First-principles data

We ran DD-RSH-CAM on interstitial O in bixbyite In2O3 (Ia-3) and found that its zero phonon line (hole capture at charge 0) is 1.87 eV, its relaxation energy (hole capture at charge 0) is 1.45 eV, its mean phonon energy (hole capture at charge 0) is 68 meV, its lower bound on the Huang Rhys factor (hole capture at charge 0) is 21.3 and its classical barrier to nonradiative capture (hole capture at charge 0) is 0.03 eV.
We ran PBEsol+DMFT at 600 K with a fixed double counting on Sr2CoRh (P2/m) (double counting: fixed, bands: pbesol, kelvin: 600) and found that its magnetic ions' share of the states at the poorer edge of the gap by DMFT, taken as 0 if there is no gap or a wide band sets it is 0.00 %.
We ran r2SCAN on rhombohedral SnPtPdBa (R3m, no. 160) and found that its shear modulus is 25.4 GPa, its Young's modulus is 67.5 GPa, its Poisson ratio is 0.33, its density is 8.94 g/cm³, its hydrostatic bulk modulus is 62.6 GPa and its universal anisotropy index is 1.2.
When yttrium orthovanadate (100) covered by indium (101) is calculated with r2SCAN+rVV10 (remark: this method failed a lab check: a work of adhesion's change between two substrates), the work of separation is 0.480 J/m², the work of adhesion (at most twice the metal's surface energy) is 0.481 J/m² and the contact angle is 94.0 degrees.
When monoclinic Ti₂CsCl₇ (P2/c, no. 13) (calculated at 600 K) is calculated with r2SCAN+U+rVV10, the lattice thermal conductivity is 0.57 W/(m K), the isotopically pure lattice thermal conductivity is 0.58 W/(m K), the lattice thermal conductivity in 100 nm grains is 0.53 W/(m K), the lattice thermal diffusivity is 0.37 mm²/s, the isochoric heat capacity is 1.57 MJ/(m³ K) and the heat capacity weighted anharmonic linewidth percent of frequency is 6.6.
We ran r2SCAN + spin-orbit coupling on triclinic C₂₆H₃₄O₈ (P1, no. 1) and found that its r2SCAN gap with the coupling is 3.15 eV.
When Sm3Ru2Ge2 (Pbcm) is calculated with r2SCAN, the interband ε2 (3 eV) is 13 and the interband ε2 (5 eV) is 8.2.
We ran PBEsol on tetragonal Pt₂PuSi₂ (P4/nmm, no. 129) (remark: not the ground state) and found that its formation energy is -0.99 eV per atom.
When EuMnO3 (Pnma) is calculated with PBEsol, the formation energy is -2.50 eV per atom.
When trigonal GeAt₂ (P3̄m1, no. 164) is calculated with r2SCAN+rVV10, the volume is 37.8 Å³ per atom.
We ran r2SCAN on orthorhombic Fe₁₀ZrSi₂ (Immm, no. 71) and found that its field gradient Vzz (Zr) is -3.95 ×10²¹ V/m², its field gradient's asymmetry (Zr) is 0.23, its quadrupole coupling size (Zr) is 16.8 MHz, its highest NQR line (Zr) is 4.99 MHz, its field gradient Vzz (Si) is -3.45 ×10²¹ V/m² and its field gradient's asymmetry (Si) is 0.31.
When orthorhombic TcCs₅O₄F₂ (Amm2, no. 38) is calculated with r2SCAN+rVV10, the distance to the next valence band of its spin is 0.05 eV.
We ran r2SCAN on trigonal ZrHf₂Ba₃O₉ (P3̄m1, no. 164) and found that its electronic permittivity is 4.39, its ionic permittivity is 37.7, its refractive index is 2.09, its birefringence is 0.000, its reflectance below the gap is 0.125 and its electronic polarisability is 27.9 Å³ per formula unit.
When tetragonal AlMg₂AgSe₄ (I4̄2m, no. 121) is calculated with r2SCAN+rVV10, the electron mass (in the ab plane) is 0.20 m_e and the electron mass (along c) is 0.20 m_e.
When hexagonal Sn₃ZnZr₅ (P6₃/mcm, no. 193) is calculated with r2SCAN (remark: metallic, and in good metals electrons carry most of the heat), the bulk over shear modulus is 1.55, the longitudinal sound speed is 5.31 km/s, the transverse sound speed is 3.13 km/s, the mean sound speed is 3.47 km/s, the Debye temperature is 372 K and the minimum lattice thermal conductivity is 0.84 W/(m K).
We ran PET-OMat-S (machine-learned potential) on triclinic SiGeN₂O (P1, no. 1) ((001) in-plane biaxial strain of +0.75%) (remark: without LO-TO splitting) and found that its highest zone-center phonon is 912 cm⁻¹.